Computed values

Within hybrid DFT (HSE06), Sr4Mo3O10 (Immm) is found to have a sizes of the largest moments within atomic spheres (Mo) of 0.99 μB. amorphous Al0.66Hf0.24Y0.1O1.62 was studied in r2SCAN+rVV10 (remark: a learned potential made the glass; this method failed its lab check; its conductivities tend to be low), where its Allen-Feldman thermal conductivity at 300 K equals 1.00 W/(m K) and its thermal diffusivity at 300 K equals 0.412 mm²/s. Within hybrid DFT (HSE06), Y3Pd2Al7 (R-3m) is found to have an elastic constant C33 of 200.9 GPa, an elastic constant C44 of 65.59 GPa and a Poisson's ratio (Hill average) of 0.225. Within DFT (r2SCAN), FeGeSi30 (P1) is found to have a volume of 20 Å³/atom. Ti2Nb3Ge3 (Cmcm) was studied in DFT (r2SCAN), where its mean Bader basin volume (Ti) equals 10.5 Å³, its mean Bader basin volume (Nb) equals 16.7 Å³ and its mean Bader basin volume (Ge) equals 19.8 Å³. Within DFT (r2SCAN), ScNb2C3 (P-3m1) (spin-orbit: if heavy) is found to have a phonon-limited resistivity at 300 K along the best direction in r2SCAN, with any correction for spin-orbit coupling of 29.57 μΩ cm, a ratio of the highest to the lowest resistivity by direction in r2SCAN, with any correction for spin-orbit coupling of 1.36, a phonon-limited resistivity at 77 K by Ziman's formula of 3.53 μΩ cm, a rise of the phonon-limited resistivity with temperature at 300 K in r2SCAN, with any correction for spin-orbit coupling of 0.441 % per K, a Drude lifetime of the electrons at 300 K in r2SCAN, with any correction for spin-orbit coupling of 6.2 fs and a plasma energy in r2SCAN, with any correction for spin-orbit coupling of 4.70 eV. Within hybrid DFT (HSE06), Ba2Pb2As2O (I4/mmm) (on the lattice of Ba2Ca2As2O) is found to have a density of states within about 0.2 eV of the Fermi level of 0.066 states/eV per atom. Within r2SCAN shifted to the HSE06 gap, Nb2Te3O11 (P21212) is found to have an onset of direct absorption at 1 per μm of 4.44 eV, a calculated onset above band gap of 0.57 eV, an onset of direct absorption at 10 per μm of 4.85 eV, a direct absorption at 589 nm of 0.00 per μm and an efficiency of an ideal solar cell 0.5 μm thick by direct absorption of 0.1 %. Within DFT (r2SCAN), Ca2ScGaO (P4/mmm) is found to have a nearest neighbours (Sc–O) of 2.25 Å, a nearest neighbours (Ca–O) of 2.33 Å and a nearest neighbours (Ca–Ga) of 3.24 Å. Within DFT (r2SCAN), ZnGa2SnN4(010) (Pc) is found to have a surface energy of 1.4 J/m2. A vacancy on the Cs sublattice (V_Cs) in CsSbH2Cl8 (P-1) was studied in hybrid DFT (HSE06) (remark: further charges may be stable), where its transition level above valence band (0/-1) equals 0.84 eV and its transition level below conduction band (0/-1) equals 2.55 eV. L12 TiAl3 was studied in DFT-PBEsol, where its volume equals 15 Å³/atom.